We ran r2SCAN on ZnBe2Se3 (Cc, no. 9) and found that its conventional cell volume (24 atoms) is 453.6 Å³. When ScAu3Al7 (R-3c, no. 167) is calculated with r2SCAN, the conventional cell volume (hexagonal axes, Z = 6) is 1148 Å³ and the volume per atom is 17.40 Å³. When VTaCSi (R3m, no. 160) is calculated with AM05, the conventional cell volume (hexagonal axes, Z = 3) is 150.7 Å³. We ran PBEsol on Ti3Fe3Sn2 (P-6m2, no. 187) and found that its unit cell volume (Z = 1) is 123.1 Å³ and its volume per atom is 15.39 Å³. We ran SevenNet-l3i5 (machine-learned potential) on MgCoO2 (Pmmm, no. 47) and found that its unit cell volume is 39.02 Å³, its number of formula units Z is 1 and its volume per atom is 9.755 Å³. We ran PET-OMat-S (machine-learned potential) on FeCoB2 (I-4m2, no. 119) and found that its unit cell volume (16 atoms) is 126.4 Å³. When Rb4PdPtH4 (Cmmm, no. 65) is calculated with PET-MAD-S 1.6 (machine-learned potential), the unit cell volume (20 atoms) is 460.0 Å³ and the volume per atom is 23.00 Å³. We ran HSEsol on Ta3Mo5 (C2, no. 5) and found that its cell volume V (16 atoms) is 255.0 Å³.